DFT results

With r2SCAN meta-GGA, we obtain for face-centered cubic metallic silver an intrinsic resistivity at 300 K of 1.8 μΩ-cm. Measurements on it find a resistivity of 1.6 μΩ cm (300 K).

Calculations on IBrCl (P21/c) with r²SCAN+rVV10 yield a computed direct band gap of 1.48 eV.